According to r2SCAN with HSE06 band edges, substitutional Ni on the Sr site in strontium selenite (space group P2₁/m, #11) has a number of unpaired electrons (q = 0) of 2, a number of unpaired electrons (q = -1) of 1 and a number of unpaired electrons (q = -2) of 0.00.

At the r2SCAN with HSE06 band edges level, H at an interstitial site in lead zirconate titanate 50/50 (space group P4mm, #99) shows a number of unpaired electrons (q = +1) of 0.00, a number of unpaired electrons (q = 0) of 1 and a number of unpaired electrons (q = -1) of 0.00.